tetragonal GaCu₂CaSi (I4mm) was studied in PET-OMat-S (machine-learned potential) (remark: without LO-TO splitting), where its highest optical phonon frequency at Γ equals 307 cm-1.
NiCr2O4 (Ima2) was studied in r2SCAN+U (remark: without LO-TO splitting), where its highest optical phonon frequency at Γ equals 685 cm-1.
Within PET-OMat-S (machine-learned potential), Cu3AlNi2 (P3m1) (on the lattice of Ru3AlNi2) (remark: without LO-TO splitting) is found to have a highest optical phonon frequency at Γ of 322 cm-1.
Within SG4, NbIr3Al2 (P4/mmm) (remark: without LO-TO splitting) is found to have a highest optical phonon frequency at Γ of 409 cm-1.
Within r2SCAN meta-GGA, orthorhombic IrSc₃O₇ (C222₁) (remark: without LO-TO splitting) is found to have a highest optical phonon frequency at Γ of 849 cm-1.
Within DFT (PBEsol), K2CaSn2S4 (C2/m) (+1.2% biaxial strain in the (100) plane) (remark: without LO-TO splitting) is found to have a highest optical phonon frequency at Γ of 311 cm-1.
Within PET-OMat-S (machine-learned potential), MgZn3SeTe2S (Pm) (remark: without LO-TO splitting) is found to have a highest optical phonon frequency at Γ of 345 cm-1.
Within MACE-MPA-0 (machine-learned potential), rhombohedral ZnPbIn₂Cl₆ (R3̄) (remark: without LO-TO splitting) is found to have a highest optical phonon frequency at Γ of 242 cm-1.